Simulation summary

* cubic Pd3Tl (Fm-3m): r2SCAN formation energy -0.2 eV per atom
* cubic LuTi3N4 (Pm-3m): PW91 density of states within about 0.4 eV of the Fermi level 0.382 states/eV per atom
* triclinic GaV5O10 (P-1): r²SCAN+U net magnetic moment 0.5 μB per atom
* trigonal TiS2 (P-3m1), two-dimensional (2D) nanosheet, 1-layer-thick film: LDA cleavage energy 0.4 J/m²
* alpha-Cr2O3: WC largest spin moment on one atom 2.689 μB [lab value: ordered moment = 2.8 μB (for Cr, 4.2 K)]
* cubic Si3NbN4 (Pm-3m): PBEsol lowest optical phonon at the zone centre (negative if imaginary) -321.9 cm⁻¹
* tetragonal ordered AlP0.5Sb0.5 (P-4m2): PBEsol formation energy -0.3 eV per atom
* cubic antiperovskite K3AuO: PBEsol calculated band gap 0.5 eV